Simulation summary

NaMg2AlS4 [No. 8] by r2SCAN+rVV10 => magnetic moment 0.00 μB/formula unit
Ba3Sn2RuO9 [No. 164] by DFT (PBEsol) (remark: another spin order may be lower) => magnetic moment 2.00 μB/formula unit